Simulation summary

[DFT (PBEsol)] MnPtCoSn [F-43m] (remark: doubtful: the cell is unstable against strain in DFT): single-crystal elastic constant C11 = 123.0 GPa, single-crystal elastic constant C12 = 197.9 GPa, single-crystal elastic constant C44 = 81.18 GPa
[r2SCAN+rVV10] NiPtS₂Cl₂ [P3̄m1, no. 164]: shear modulus = 22 GPa, modulus of elasticity in tension = 56 GPa
[DFT (r2SCAN)] Cu₂MgGeSe₄ [I4̄2m, no. 121]: Cu-projected mean phonon frequency = 118 cm-1, Mg-projected mean phonon frequency = 236 cm-1, Ge-projected mean phonon frequency = 192 cm-1, Se-projected mean phonon frequency = 153 cm-1
[r2SCAN, intrinsic part, bands filled at 300 K] HfSiTe [P4/nmm]: σ_SH (r2SCAN, spin ∥ spin current) = 15 ħ/e S/cm, spin Hall conductivity (r2SCAN) = -197 ħ/e S/cm
[DFT (r2SCAN)] Ba₃SrIrO₆ [R3̄c, no. 167]: m*_DOS (electrons) = 4.4 m_e, effective conduction band density of states (300 K) = 2.3e+20 cm^-3, E(next same-spin CB) − E(lowest CB) = 0.00 eV, energy offset to the CBM of the other spin channel = 2.07 eV, hole effective mass = 2.8 m_e, m*_DOS,h = 2.4 m_e
[rev-vdW-DF2] LiZnGe [F4̄3m, no. 216]: lowest ω_opt(Γ) (< 0 if imaginary) = 101.8 cm-1
[DFT (r2SCAN)] Cu5In [P-62m]: real relative permittivity (n² − k²) at 633 nm = -17, ε_2 at 633 nm = 5.9
[DFT-LDA] Hg₅Se₂Te₃ [R3m, no. 160], +1.5% uniaxial strain along [1-100], other dimensions held: elastic strain energy = 1.536 meV atom⁻¹, uniaxial normal stress (compression negative) = 1.050 GPa
[r2SCAN+rVV10] MgCdTeSe [Cc, no. 9]: mean atoms-in-molecules (AIM) charge on Mg = 1.63 e, mean atoms-in-molecules (AIM) charge on Cd = 0.72 e, mean atoms-in-molecules (AIM) charge on Te = -1.10 e, mean atoms-in-molecules (AIM) charge on Se = -1.25 e
[r2SCAN+rVV10] C₁₆H₁₂BrNO [P1̄, no. 2]: band-gap shift per unit pressure = -118 meV/GPa, calculated volume deformation potential of the band gap a_V = 1.36 eV, calculated hydrostatic deformation potential of the lowest direct gap (dE/d ln V) = 1.36 eV, bulk modulus −V(∂P/∂V) = 11.6 GPa
[r2SCAN with spin–orbit coupling] SiP₂O₇ [P2₁/c, no. 14], p-type conduction: Seebeck coefficient (1e+18 cm⁻³ doping, 600 K) = 730 uV/K, Seebeck coefficient (1e+19 cm⁻³ doping, 600 K) = 532 uV/K, Seebeck coefficient (1e+20 cm⁻³ doping, 600 K) = 335 uV/K, Seebeck coefficient (1e+21 cm⁻³ doping, 600 K) = 149 uV/K
[r2SCAN+rVV10] AgAsSe₃ [I4/mmm, no. 139]: V/N = 24 Å^3/atom
[DFT (r2SCAN)] TaFe₄Al [F4̄3m, no. 216]: L* value = 80, a* = -3, CIE b* = 2, C* = 3
[DFT (r2SCAN)] Mg₆Zn₂Al [Immm, no. 71]: number of electrons in occupied 3d states per Zn atom = 10, centroid of the occupied Zn 3d PDOS (E_F = 0) = -7.77 eV, number of electrons in occupied 3p states per Al atom = 3.6, centroid of the occupied Al 3p PDOS (E_F = 0) = -2.67 eV
[DFT (r2SCAN)] Sc₅Zn₂Bi [I4/mcm, no. 140]: calculated fundamental gap including spin–orbit effects = 0.00 eV
[r2SCAN with HSE06 band edges] Sr₂InNbO₆ [P2₁/c, no. 14], strontium on the indium site (Sr_In), in the growth that favours it most (remark: further charges may be stable): E_f(q = +1, E_F = E_VBM) = 1.73 eV, E_f(q = 0, E_F = E_VBM) = 2.03 eV, E_f(q = -1, E_F = E_VBM) = 3.09 eV
[r2SCAN with spin–orbit coupling] CaYCuTe₃ [P2₁/m, no. 11] (remark: The undoped crystal's own electrons and holes change the coefficient by 10 μV/K or more up to 10¹⁸ per cm³ at 600 K and up to 10¹⁹ at 900 K, and the second set's often at heavier doping and lower temperature too. Those values, of which some even have their sign reversed, hang on the gap, and on giving electrons and holes the same relaxation time. r2SCAN usually makes a gap too narrow. HSE06 gives these bands a gap of 0.92 eV): σ/τ at zero doping and T = 300 K = 0.00011 ×10¹⁸ per Ω m s, σ/τ at zero doping and T = 600 K = 0.043 ×10¹⁸ per Ω m s, σ/τ at zero doping and T = 900 K = 0.38 ×10¹⁸ per Ω m s
[hybrid DFT (HSE06)] Fe₃N₂ [I4/mmm, no. 139], spins alternating (110) planes: net magnetization = 0.0 μB per atom
[WC] D019 Ni₃In, +4.5% biaxial strain in the (11-20) plane: electronic DOS in a window of about ±0.2 eV centered on the Fermi energy = 1.222 states/eV per atom, electron spin polarization in an energy window around E_F = -37.84 %, maximum local spin moment = 0.196 μB
[r2SCAN+U and HSE06] SrCoRhO₆ [P1, no. 1] (remark: signs depend on the cell's orientation): e11 = 0.15 C/m², e12 = -0.25 C/m², e13 = -0.16 C/m², e14 = -0.23 C/m², e15 = -0.03 C/m², e16 = 0.16 C/m²
[hybrid DFT (HSE06)] amorphous Al₅₀N₅₀ (at.%), substitutional silicon impurity at the aluminum site (Si_Al), mean over sites (remark: this method failed its lab check in oxides; a learned potential made the glass): trap level E_t − E_v (-/0) = 2.48 eV, trap depth E_c − E_t (-/0) = 1.03 eV, trap level E_t − E_v (-/+) = 2.72 eV, trap depth E_c − E_t (-/+) = 0.80 eV
[r2SCAN+rVV10] KNaTe [Pnma]: valence-band separation E_v1 − E_v2 = 0.00 eV
[r2SCAN+rVV10] YTaO₄(1̄11)/Re(0001) interface (remark: this method failed a lab check: a work of adhesion's change between two substrates): interface separation energy = 1.60 J m⁻², W_ad (capped at 2γ_metal) = 1.60 J m⁻², equilibrium wetting angle θ_eq = 120 °
[DFT (r2SCAN)] Nb₂WMo [F4̄3m, no. 216]: ħω_p = 8.13 eV, v_F,rms = 8.65 ×10⁵ m/s, resistivity–mean free path product (ρλ) = 6.73 ×10⁻¹⁶ Ω m²
[r2SCAN+rVV10] P2₁/c LaVO₄(010)/Fd3̄m Si(111): shortest film–substrate distance = 1.72 angstrom
[HSE06+D3] BSe, 2D sheet, two layers, parallel, Se over Se: calculated E_g (direct) = 4.047 eV, interlayer binding energy of the bilayer = 0.171 J m⁻²
[DFT (r2SCAN)] Ti4PdCu [P4/mmm]: interband part of Im ε(ω) at a photon energy of 0.5 eV = 75, interband part of Im ε(ω) at a photon energy of 0.75 eV = 55, interband part of Im ε(ω) at a photon energy of 1 eV = 32, interband part of Im ε(ω) at a photon energy of 1.25 eV = 29, interband part of Im ε(ω) at a photon energy of 1.5 eV = 33, interband part of Im ε(ω) at a photon energy of 2 eV = 31
[DFT (r2SCAN)] RbH₃ [R3m, no. 160]: m*_DOS (electrons) = 4.8 m_e, effective conduction band density of states (300 K) = 2.7e+20 cm^-3, CB1–CB2 separation = 1.63 eV, hole effective mass = 3.7 m_e, m*_DOS,h = 5.9 m_e, valence band effective density of states N_v at 300 K = 3.6e+20 cm^-3
[hybrid DFT (HSE06)] scheelite-type LaAsO₄: calculated E_g (direct) = 6.254 eV, hole eff. mass (directional harmonic avg.) = 2.485 m_e
[hybrid DFT (HSE06)] Y₃CBr₅ [P1̄, no. 2]: calculated bandgap energy = 0.9 eV
[r2SCAN and r2SCAN+rVV10] K2GeSe3 [P-1]: static dielectric constant ε_0 = 7
[DFT (PBEsol)] YGaN₂ [R3m, no. 160] (remark: without LO-TO splitting): maximum zone-center phonon frequency (no LO-TO splitting) = 686 cm-1